MnZrO4 (space group P2/c) was studied in r2SCAN+U, where its bulk modulus divided by modulus of rigidity equals 1.98, its longitudinal sound velocity equals 7.66 km/s, its transverse sound velocity equals 4.21 km/s, its mean sound speed equals 4.69 km/s, its θD equals 641 K and its minimum phonon thermal conductivity equals 1.9 W/(m K).

Within r2SCAN meta-GGA, LuLaS2F2 (space group C2/m, No. 12) is found to have a directional harmonic mean hole mass ⟨1/mh*⟩⁻¹ of 0.589 m₀ and a maximum phonon frequency at Γ (simulation cell) of 389.4 cm⁻¹.

CuSi2P3 (space group Imm2, No. 44) was studied in r2SCAN + SOC (remark: The undoped crystal's own electrons and holes change the coefficient by 10 μV/K or more up to 10²⁰ per cm³ at 300 K, up to 10²⁰ at 600 K and up to 10²⁰ at 900 K, and the second set's often at heavier doping and lower temperature too. Those values, of which some even have their sign reversed, hang on the overlap, and on giving electrons and holes the same relaxation time. r2SCAN can close a real gap. HSE06 gives these bands a gap of 0.27 eV), where its intrinsic electron or hole concentration at 300 K equals 4.9e+19 per cm³, its intrinsic electron or hole concentration at 600 K equals 1e+20 per cm³ and its intrinsic electron or hole concentration at 900 K equals 1.6e+20 per cm³.

Within revM06, KCd2InS4 (space group I-42m) is found to have a calculated min. direct gap of 3.726 eV.

PdNa3 (space group I4/mmm, No. 139) was studied in HSE06 hybrid DFT, where its lowest ω_opt(Γ) (< 0 if imaginary) equals 71.63 cm⁻¹.

Ir4TaMg3 (space group P4/mmm, No. 123) was studied in r2SCAN meta-GGA, where its reflectance trough wavelength equals 650 nm and its reflectivity at the dip equals 50 %.

In2ZnTeSe3 (space group P1, No. 1) was studied in r2SCAN+rVV10, where its EFG Vzz (Zn) equals 0.58 ×10²¹ V/m², its (Vxx − Vyy)/Vzz at the Zn site equals 0.67, its modulus of the zinc nuclear quadrupole coupling e²Qq/h equals 1.72 MHz, its frequency of the uppermost Zn NQR line equals 0.480 MHz, its EFG Vzz (Te) equals -27.0 ×10²¹ V/m² and its (Vxx − Vyy)/Vzz at the Te site equals 0.40.

Within r2SCAN meta-GGA, Ru4TiZrCr2Ba6K2O24 (space group C2/m, No. 12) is found to have a density of 6.30 g cm⁻³, an energy relative to competing phases of 52 meV/atom and a cohesive energy of 5.53 eV/atom.

Within TPSS, SnGeO4 (space group Cmmm, No. 65) (-1.2% biaxial strain parallel to (100)) is found to have an effective mass of electrons of 0.20 m₀.

SbSe (space group Imm2) was studied in r2SCAN + SOC (remark: The undoped crystal's own electrons and holes change the coefficient by 10 μV/K or more up to 10²⁰ per cm³ at 300 K, up to 10²⁰ at 600 K and up to 10²⁰ at 900 K, and the second set's often at heavier doping and lower temperature too. Those values, of which some even have their sign reversed, hang on the overlap, and on giving electrons and holes the same relaxation time. r2SCAN can close a real gap. HSE06 gives these bands a gap of 0.02 eV), where its σ/τ (undoped, 300 K) equals 4.1 ×10¹⁸ per Ω m s, its σ/τ (undoped, 600 K) equals 10 ×10¹⁸ per Ω m s and its σ/τ (undoped, 900 K) equals 20 ×10¹⁸ per Ω m s.

Within r2SCAN meta-GGA, Cs2NaInBr2Cl4 (space group I4/mmm) is found to have an E_form of -1.90 eV/atom.

Neutral Ge on the Mn site (GeMn) in Ga2Mn2Ge (space group P-3m1, No. 164) (simulation box of 30 atoms) was studied in r2SCAN meta-GGA, where its mean radial displacement of the defect's first coordination shell (positive outward) equals 0.053 Å and its maximum host-atom displacement equals 0.340 Å.

tetragonal NbP (103) on top of tetragonal Cu2ZnGeSe4 (101) was studied in r2SCAN+rVV10, where its shortest nearest-neighbour distance across the interface equals 2.30 Å and its potential step due to the interface dipole equals -0.27 eV.

Within PET-OMAD-S (machine-learned potential), CuInSnTe3Se (space group P1) (remark: without LO-TO splitting) is found to have a maximum zone-center phonon frequency (no LO-TO splitting) of 200 cm⁻¹.

Within r2SCAN meta-GGA, Zr2HfC3 (space group P3m1, No. 156) (-0.8% biaxial strain parallel to (0001)) is found to have a calculated min. direct gap of 0.652 eV.

Nd2NCl3 (space group Pbcn, No. 60) was studied in HSE06 hybrid DFT (remark: 4f levels left out), where its calculated Eg (direct) equals 4.52 eV.

S (space group C2/c, No. 15) (pressurized to 3 GPa) was studied in rev-vdW-DF2, where its calculated energy band gap equals 0.84 eV. Experiment gives S (native sulfur, Fddd) at ambient pressure a band gap of 2.6 eV (approximate).

Within r2SCAN meta-GGA, Ni14VSi (space group P4/mmm, No. 123) is found to have a site-projected magnetic moment of V of -0.60 Bohr magnetons.

Within r2SCAN+U, Cu3BaNa4F12 (space group Im-3, No. 204) is found to have an average Bader volume per Na atom of 7.3 Å³, an average Bader volume per Ba atom of 23.3 Å³, an average Bader volume per Cu atom of 11.3 Å³ and an average Bader volume per F atom of 14.3 Å³.

NiP2O6 (space group C2/c) was studied in r2SCAN+U, where its density equals 3.46 g cm⁻³ and its energy relative to competing phases equals -40 meV/atom.

Zn2MgTe2Se (space group P3m1, No. 156) was studied in r2SCAN+rVV10, where its density equals 4.92 g cm⁻³, its energy relative to competing phases equals 20 meV/atom and its cohesive energy equals 2.98 eV/atom.

In5Y3 (space group Cmcm, No. 63) was studied in r2SCAN meta-GGA, where its E_form equals -0.62 eV/atom.

Within r2SCAN meta-GGA, Ir4Ni2Hf2B (space group I4/mmm, No. 139) is found to have a (Vxx − Vyy)/Vzz at the Hf site of 0.00, an EFG Vzz (Ni) of 1.94 ×10²¹ V/m² and a (Vxx − Vyy)/Vzz at the Ni site of 0.00.

Ti2MoGa (space group P4/mmm) was studied in r2SCAN meta-GGA, where its (Vxx − Vyy)/Vzz at the Ga site equals 0.00, its modulus of the gallium nuclear quadrupole coupling e²Qq/h equals 21.1 MHz and its frequency of the uppermost Ga NQR line equals 10.6 MHz.

Within r2SCAN+U+rVV10, VPuCl6 (space group C2/m, No. 12) is found to have an avg. Bader charge (Pu) of 2.14 e, an avg. Bader charge (V) of 1.70 e and an avg. Bader charge (Cl) of -0.64 e.

Mo4Y4O11 (space group Pbam, No. 55) was studied in r2SCAN meta-GGA, where its Curie–Weiss temperature equals -389 K.

The (11-20) surface of MgCdTe2 (space group P3m1) (ending in MgCdTe2 over MgCdTe2) was studied in r2SCAN+rVV10, where its mean in-plane tensile surface stress equals 0.3 N/m.

Within r2SCAN+rVV10, BiRh3S6 (space group Pc) is found to have a calculated Eg (direct) of 0.54 eV.

Within r2SCAN meta-GGA, Ga4AuSc5 (space group P4/mmm, No. 123) is found to have an unscreened Drude ħω_p of 3.09 eV, a minimum unscreened plasma energy over polarizations of 1.74 eV, a position of the lowest plasmon resonance of 13.85 eV, a plasmonic quality factor −ε1/ε2 at 633 nm of 0.09, a fraction of incident sunlight absorbed by an opaque specimen of 41 % and a T_vis of a 10 nm film of 22 %.

Within DFT (PBEsol), Fe4Mn3Ni (space group Pmmm) is found to have an average volume per atom of 10.7 Å³/atom.

BiSnPd2Ba (space group P2_1/m, No. 11) was studied in r2SCAN+rVV10, where its EFG Vzz (Ba) equals 1.86 ×10²¹ V/m², its (Vxx − Vyy)/Vzz at the Ba site equals 0.81, its modulus of the barium nuclear quadrupole coupling e²Qq/h equals 10.6 MHz, its frequency of the uppermost Ba NQR line equals 5.85 MHz, its EFG Vzz (Sn) equals -9.46 ×10²¹ V/m² and its (Vxx − Vyy)/Vzz at the Sn site equals 0.34.

Within r2SCAN+SOC, Al2AgAsSe2 (space group I-4m2, No. 119) is found to have an effective mass of electrons of 0.18 m₀.